When KBaInP2 (P-4m2) is calculated with LDA, the conventional cell volume (5 atoms) is 178.6 Å³.
When tetragonal calcium ruthenium silicide (CaRuSi) (P4/nmm) is calculated with r²SCAN, the cell volume V (Z = 2) is 120.1 Å³ and the volume per atom is 20.01 Å³.
We ran GGA-PBEsol on SiSn (P63mc) and found that its cell volume (12 atoms) is 323.0 Å³.
When ZnMo$_{2}$B$_{2}$ (P4/mbm) is calculated with r²SCAN, the unit cell volume is 108.6 Å³ and the number of formula units Z is 2.
We ran SevenNet-0 (machine-learned potential) on monoclinic strontium zirconium tin oxide (Sr$_{2}$ZrSnO$_{6}$) (P2$_{1}$/c) and found that its volume of the conventional unit cell (20 atoms) is 281.1 Å³.
When rhombohedral magnesium cadmium indium selenide (MgCdIn$_{4}$Se$_{8}$) (R3m) is calculated with GGA-PBEsol, the volume of the unit cell (hexagonal axes, 42 atoms) is 1093 Å³.
When NiAs-type titanium monosulphide is calculated with BEEF-vdW, the volume of the unit cell is 59.77 Å³, the number of formula units Z is 2 and the volume per atom is 14.94 Å³.
When orthorhombic cesium silver zinc sulfide (CsAgZnS$_{2}$) (Cmme) is calculated with r2SCAN+rVV10, the conventional cell volume is 513.2 Å³, the number of atoms in the cell is 20 and the volume per atom is 25.66 Å³.